DFT results

Fe4Rh (space group I4/m); r2SCAN with spin–orbit coupling; spin-only magnetisation 2.28 T [measured: Fe0.8Rh0.2 (alloy): saturation moment per atom = 2.42 μB]
ScZr<sub>2</sub>Fe<sub>9</sub> (space group R-3m); r2SCAN with spin–orbit coupling; spin-only magnetisation 1.24 T